formula, space group, functional, optical absorption per unit volume of a small spherical particle in water between 400 and 700 nm [μm²/μm³], optical absorption per unit volume of a small spherical particle in water between 700 and 1350 nm [μm²/μm³]
tetragonal Ti5Ru4Ga, #123, r²SCAN, 7.5, 3.2
CaAg4In8, I4/mmm, r²SCAN, 8.8, 2.1